Computed values

Crystal; Space group; Method; Remark; Result
PbPa2O6; P-3m1; r2SCAN meta-GGA; -; "Pb c-axis RMS displacement at 298 K 0.113 Å; square root of the mean-square displacement (MSD) of Pb along an axis normal to c at 298 K 0.096 Å; Pa c-axis RMS displacement at 298 K 0.058 Å; square root of the mean-square displacement (MSD) of Pa along an axis normal to c at 298 K 0.058 Å; O c-axis RMS displacement at 298 K 0.090 Å; square root of the mean-square displacement (MSD) of O along an axis normal to c at 298 K 0.091 Å"
Y2Sn5; Pmmn; r2SCAN meta-GGA; -; "root-mean-square displacement of yttrium atoms along a at 298 K 0.086 Å; b-axis RMS displacement of Y at 298 K 0.083 Å; Y c-axis RMS displacement at 298 K 0.087 Å; root-mean-square displacement of tin atoms along a at 298 K 0.093 Å; b-axis RMS displacement of Sn at 298 K 0.096 Å; Sn c-axis RMS displacement at 298 K 0.104 Å"
Ba3MgPt2O9; P63/mmc; r2SCAN meta-GGA; -; "Ba c-axis RMS displacement at 298 K 0.095 Å; square root of the mean-square displacement (MSD) of Ba along an axis normal to c at 298 K 0.084 Å; Mg c-axis RMS displacement at 298 K 0.075 Å; square root of the mean-square displacement (MSD) of Mg along an axis normal to c at 298 K 0.075 Å; Pt c-axis RMS displacement at 298 K 0.064 Å; square root of the mean-square displacement (MSD) of Pt along an axis normal to c at 298 K 0.062 Å"
Cu2InAlTe4; I-42m; r2SCAN+rVV10; -; "Te c-axis RMS displacement at 298 K 0.102 Å; square root of the mean-square displacement (MSD) of Te along an axis normal to c at 298 K 0.107 Å"
sodium aluminum molybdate (NaAlMo2O8); C2/c; r2SCAN meta-GGA; -; "root-mean-square displacement of molybdenum atoms along a at 298 K 0.075 Å; b-axis RMS displacement of Mo at 298 K 0.082 Å; Mo c-axis RMS displacement at 298 K 0.099 Å; root-mean-square displacement of oxygen atoms along a at 298 K 0.117 Å; b-axis RMS displacement of O at 298 K 0.116 Å; O c-axis RMS displacement at 298 K 0.128 Å"
LaCuSe2; P2_1/c; r2SCAN meta-GGA; -; "root-mean-square displacement of selenium atoms along a at 298 K 0.095 Å; b-axis RMS displacement of Se at 298 K 0.088 Å; Se c-axis RMS displacement at 298 K 0.092 Å"
BaFeTeO6; P312; r2SCAN+U; Force constants that were fitted to randomly displaced supercells do give a clearly imaginary mode, which these waves may have missed; "Ba c-axis RMS displacement at 298 K 0.085 Å; square root of the mean-square displacement (MSD) of Ba along an axis normal to c at 298 K 0.106 Å; Fe c-axis RMS displacement at 298 K 0.096 Å; square root of the mean-square displacement (MSD) of Fe along an axis normal to c at 298 K 0.072 Å; Te c-axis RMS displacement at 298 K 0.088 Å; square root of the mean-square displacement (MSD) of Te along an axis normal to c at 298 K 0.068 Å"
YZnSn2; P4/nmm; r2SCAN meta-GGA; -; "Y c-axis RMS displacement at 298 K 0.097 Å; square root of the mean-square displacement (MSD) of Y along an axis normal to c at 298 K 0.095 Å; Zn c-axis RMS displacement at 298 K 0.157 Å; square root of the mean-square displacement (MSD) of Zn along an axis normal to c at 298 K 0.215 Å; Sn c-axis RMS displacement at 298 K 0.241 Å; square root of the mean-square displacement (MSD) of Sn along an axis normal to c at 298 K 0.093 Å"
Sr2ZnBiN; P2_1/m; r2SCAN+rVV10; -; "root-mean-square displacement of strontium atoms along a at 298 K 0.098 Å; b-axis RMS displacement of Sr at 298 K 0.102 Å; Sr c-axis RMS displacement at 298 K 0.098 Å; root-mean-square displacement of zinc atoms along a at 298 K 0.091 Å; b-axis RMS displacement of Zn at 298 K 0.096 Å; Zn c-axis RMS displacement at 298 K 0.123 Å"
CaGeO3 perovskite; Pnma; r2SCAN meta-GGA; -; "root-mean-square displacement of calcium atoms along a at 298 K 0.077 Å; b-axis RMS displacement of Ca at 298 K 0.074 Å; Ca c-axis RMS displacement at 298 K 0.074 Å; root-mean-square displacement of germanium atoms along a at 298 K 0.051 Å; b-axis RMS displacement of Ge at 298 K 0.051 Å; Ge c-axis RMS displacement at 298 K 0.052 Å"
La4MnOS6; P63mc; r2SCAN meta-GGA; -; "S c-axis RMS displacement at 298 K 0.110 Å; square root of the mean-square displacement (MSD) of S along an axis normal to c at 298 K 0.117 Å"
Ho2Cu(SO4)2(TeO3)2; P-1; r2SCAN meta-GGA; -; "root-mean-square displacement of holmium atoms along a at 298 K 0.077 Å; b-axis RMS displacement of Ho at 298 K 0.075 Å; Ho c-axis RMS displacement at 298 K 0.079 Å; root-mean-square displacement of copper atoms along a at 298 K 0.072 Å; b-axis RMS displacement of Cu at 298 K 0.096 Å; Cu c-axis RMS displacement at 298 K 0.089 Å"
SrScIrO6; P312; r2SCAN meta-GGA; -; "Sr c-axis RMS displacement at 298 K 0.082 Å; square root of the mean-square displacement (MSD) of Sr along an axis normal to c at 298 K 0.103 Å; Sc c-axis RMS displacement at 298 K 0.111 Å; square root of the mean-square displacement (MSD) of Sc along an axis normal to c at 298 K 0.082 Å; Ir c-axis RMS displacement at 298 K 0.092 Å; square root of the mean-square displacement (MSD) of Ir along an axis normal to c at 298 K 0.070 Å"
IrSbP; P2_1/c; r2SCAN meta-GGA; -; "root-mean-square displacement of phosphorus atoms along a at 298 K 0.059 Å; b-axis RMS displacement of P at 298 K 0.058 Å; P c-axis RMS displacement at 298 K 0.058 Å"
CdSO4·H2O; P2_1/c; r2SCAN meta-GGA; -; "root-mean-square displacement of sulfur atoms along a at 298 K 0.087 Å; b-axis RMS displacement of S at 298 K 0.092 Å; S c-axis RMS displacement at 298 K 0.112 Å; root-mean-square displacement of oxygen atoms along a at 298 K 0.112 Å; b-axis RMS displacement of O at 298 K 0.124 Å; O c-axis RMS displacement at 298 K 0.139 Å"
CN; Pnnm; r2SCAN meta-GGA; -; "root-mean-square displacement of carbon atoms along a at 298 K 0.046 Å; b-axis RMS displacement of C at 298 K 0.048 Å; C c-axis RMS displacement at 298 K 0.042 Å; root-mean-square displacement of nitrogen atoms along a at 298 K 0.045 Å; b-axis RMS displacement of N at 298 K 0.056 Å; N c-axis RMS displacement at 298 K 0.041 Å"